First-principles data

- vacancy-ordered double perovskite Cs2PbCl6 (Fm-3m): LDA unit-cell volume (Z = 4) 1023 Å³
- SiGe (P-6m2): PBEsol unit-cell volume 84.95 Å³, number of formula units Z 2, volume per atom 21.24 Å³
- InIr (Pm-3m): PBE unit-cell volume 34.75 Å³, number of atoms in the cell 2
- AgTe3 (C2): r2SCAN unit-cell volume (Z = 4) 546.2 Å³
- Ga2Al2AsP2Sb (Pm): PBEsol unit-cell volume 183.5 Å³, number of formula units Z 1
- Sc2S2Se (R-3m): rVV10 unit-cell volume (hexagonal axes, 15 atoms) 342.3 Å³
- AuTi5N4 (R-3m): r2SCAN unit-cell volume (hexagonal axes, Z = 3) 330.9 Å³
- Mg2Cd3Se5 (I-4m2): PBEsol+D3 unit-cell volume 538.0 Å³, number of formula units Z 2
- vlasovite (Na2ZrSi4O11) (C2/c): r2SCAN unit-cell volume 945.4 Å³, number of atoms in the cell 72, volume per atom 13.13 Å³
- AlBN2 (R3m): LDA unit-cell volume (hexagonal axes, 12 atoms) 96.40 Å³
- O (P42/mnm): PBEsol+D3 unit-cell volume (4 atoms) 80.45 Å³, volume per atom 20.11 Å³
- Ca3AgMg2 (P4/mmm): GAM unit-cell volume (Z = 1) 176.9 Å³
- Mg2Cd4S4TeSe (Cm): PBE0-1/3 unit-cell volume (Z = 2) 632.6 Å³, volume per atom 26.36 Å³
- Na2NiPd2 (C2/m): SOGGA unit-cell volume 188.6 Å³, number of atoms in the cell 10
- Sc3CoIn3Ge2 (P-62m): PBEsol unit-cell volume 168.6 Å³, number of atoms in the cell 9
- Cu3Au-type PdAu3: optB88-vdW unit-cell volume 69.08 Å³, number of atoms in the cell 4
- Cu2TcO3 (C2/m): r²SCAN+U unit-cell volume 291.1 Å³, number of atoms in the cell 24
- NdHO (F-43m): r²SCAN+rVV10 unit-cell volume (Z = 4) 168.7 Å³
- SrLa2Ag (P4mm): PET-OMAD-S (machine-learned potential) (remark: doubtful: it relaxed to a cell whose proportions differ from the given one's by over 8%) unit-cell volume 129.1 Å³, number of formula units Z 1
- Ba2TiNbO6 (P4/mmm): PBE unit-cell volume 136.3 Å³, number of formula units Z 1, volume per atom 13.63 Å³
- Fe2Co5Ni3 (P3m1): PET-OMat-S (machine-learned potential) unit-cell volume (Z = 1) 109.6 Å³, volume per atom 10.96 Å³
- BaSrHf2O6 (Cmmm): LDA unit-cell volume 272.6 Å³, number of atoms in the cell 20
- CaPoO3 (R-3): r2SCAN unit-cell volume (hexagonal axes, Z = 6) 462.3 Å³, volume per atom 15.41 Å³
- ZnSnBi2 (I-42d): PET-OMAD-S (machine-learned potential) unit-cell volume 543.6 Å³, number of atoms in the cell 16, volume per atom 33.98 Å³